MgMn2SeF4 (P-4m2) was studied in r2SCAN+U, where its unit cell volume equals 132.5 Å³ and its number of atoms in the cell equals 8.
Al4Zn5MgN8 (C2) was studied in DFT-PBEsol, where its unit cell volume equals 454.5 Å³, its number of formula units Z equals 2 and its volume per atom equals 12.62 Å³.
Within CHGNet 0.3.0 (machine-learned potential), CrTeO6 (P4/mmm) is found to have a cell volume (Z = 1) of 107.4 Å³ and a volume per atom of 13.43 Å³.
Within PET-OMAD-S (machine-learned potential), Mg5SSe4 (Immm) is found to have a conventional cell volume (20 atoms) of 392.7 Å³.
Within r2SCAN+rVV10, Tl2CsSbO4 (Pmn21) is found to have a unit cell volume of 376.5 Å³ and a number of atoms in the cell of 16.
CoAu (R-3m) was studied in PET-OMat-S (machine-learned potential), where its unit cell volume (hexagonal axes) equals 88.65 Å³ and its number of formula units Z equals 3.
Ga2ZnMg6 (C2/m) was studied in DFT-r2SCAN, where its volume of the unit cell equals 351.9 Å³ and its number of formula units Z equals 2.
Ga4LaSr (I-4m2) was studied in vdW-DF2, where its unit cell volume equals 326.6 Å³ and its number of atoms in the cell equals 12.